DFT results

Task: estimate the r2SCAN+U result for Ba1 Cs2 Cu2 F7 [I4/mmm, #139].
Answer: energy above hull 57 meV/atom and density 5.37 g/cm³

Q: What does r2SCAN+rVV10 give for Cl6 Ru1 Tl1 [R3̄m, #166]?
A: The energy above hull is 38 meV/atom, the cohesive energy is 2.98 eV/atom, the density is 4.24 g/cm³ and the formation energy with spin-orbit coupling is -0.845 eV/atom.

Q: What does DFT-r2SCAN give for Ca3 Mo1 O6 [R3̄, #148]?
A: The energy above hull is 0.0 meV/atom, the cohesive energy is 5.83 eV/atom and the density is 3.76 g/cm³.

Task: estimate the r2SCAN+rVV10 result for NaAgCa2Br6 [R3].
Answer: energy above hull 20 meV/atom, cohesive energy 3.57 eV/atom and density 3.86 g/cm³

Task: estimate the r2SCAN+U+rVV10 result for Cl7 Cs2 K1 Mn2 [I4/mmm, #139].
Answer: energy above hull 24 meV/atom and density 3.22 g/cm³

Q: What does DFT-r2SCAN give for As2 Cs1 Fe2 [I4/mmm, #139]?
A: The energy above hull is 0.0 meV/atom, the cohesive energy is 3.56 eV/atom and the density is 5.39 g/cm³.

Task: estimate the r2SCAN+rVV10 result for HgGe4I8 [C2/m].
Answer: energy above hull 83 meV/atom, cohesive energy 2.41 eV/atom, density 4.62 g/cm³ and formation energy with spin-orbit coupling -0.194 eV/atom

Task: estimate the r2SCAN+U result for Ca5 Co2 Nb4 O18 [Pc, #7].
Answer: energy above hull 53 meV/atom and density 4.81 g/cm³

Q: What does DFT-r2SCAN give for O4 Sb1 Ta1 [Pnna, #52]?
A: The energy above hull is 0.0 meV/atom, the cohesive energy is 6.07 eV/atom, the density is 7.42 g/cm³ and the formation energy with spin-orbit coupling is -2.413 eV/atom.
In experiments on O4 Sb1 Ta1 (stibiotantalite, Pna21), the density is 7.53 g/cm³.

Task: estimate the DFT-r2SCAN result for Al2 Ba3 O16 P4 [P1̄, #2].
Answer: energy above hull 0.0 meV/atom, cohesive energy 5.91 eV/atom and density 3.88 g/cm³

Q: What does DFT-r2SCAN give for Cd3 F6 S2 Sn1 [C2/m, #12]?
A: The energy above hull is 53 meV/atom, the cohesive energy is 3.45 eV/atom, the density is 5.13 g/cm³ and the formation energy with spin-orbit coupling is -1.978 eV/atom.

Task: estimate the DFT-r2SCAN result for Ac1 H7 Mg2 [P4₁2₁2, #92].
Answer: energy above hull 4 meV/atom, cohesive energy 2.75 eV/atom, density 4.58 g/cm³ and formation energy with spin-orbit coupling -0.424 eV/atom